Calculated properties

According to DFT (PBEsol), BaMgAuSi2 (I-4m2) has a cell volume of 214.4 Å³, a number of atoms in the cell of 10 and a volume per atom of 21.44 Å³.

At the hybrid DFT (HSE06) level, La3FeBi (#160) shows a cell volume (hexagonal axes) of 437.8 Å³ and a number of atoms in the cell of 15.

At the r²SCAN-L level, Al4SiC4 (#186) shows a cell volume of 200.6 Å³ and a number of formula units Z of 2.

According to PBE+D3(BJ), NbMo2WTe8 (#6) has a cell volume of 293.5 Å³ and a number of formula units Z of 1.

At the hybrid DFT (HSE06) level, Nb7V8AsO32 (P1) shows a cell volume of 505.4 Å³ and a number of atoms in the cell of 48.

According to HISS, In3Al3P5As (Cm) has a cell volume of 552.3 Å³ and a number of atoms in the cell of 24.

At the DFT (r2SCAN) level, Hg4STe3 (#215) shows a cell volume of 264.8 Å³ and a number of atoms in the cell of 8.

According to DFT (PBEsol), PtGe (#194) has a cell volume of 67.73 Å³ and a number of formula units Z of 2.

At the MACE-MPA-0+D3(BJ) (machine-learned potential) level, AgAuN2O6 (#3) shows a cell volume (Z = 1) of 142.0 Å³.

At the EAM (force field) level, Pt3Ag5 (#65) shows a cell volume (16 atoms) of 250.3 Å³.

At the r²SCAN-L level, Cr2MoFe (Fm-3m) (remark: not the ground state) shows a cell volume (Z = 4) of 199.7 Å³ and a volume per atom of 12.48 Å³.

At the HISS level, Be2Ti (#191) shows a cell volume of 33.48 Å³ and a number of atoms in the cell of 3.

According to CHGNet 0.3.0 (machine-learned potential), TaTiAl8 (#10) has a cell volume of 166.1 Å³ and a number of formula units Z of 1.

At the DFT (r2SCAN) level, HfSH2 (#160) shows a cell volume (hexagonal axes, 12 atoms) of 130.5 Å³.

According to rVV10, MgO (F-43m) has a cell volume (Z = 4) of 97.59 Å³.

According to DFT (PBEsol), BaTiWO6 (P312) has a cell volume (Z = 1) of 131.4 Å³.